{"formula": "In3SrCs3I8", "sg": "R-3m, #166", "xc": "r²SCAN+rVV10", "Vzz(Cs) [×10²¹ V/m²]": -5.15, "EFG asymmetry (Cs)": 0.03, "Cs quadrupolar coupling magnitude [MHz]": 0.428, "highest nuclear quadrupole resonance frequency of cesium [MHz]": 0.092, "Vzz(Sr) [×10²¹ V/m²]": 0.62, "EFG asymmetry (Sr)": 0.00}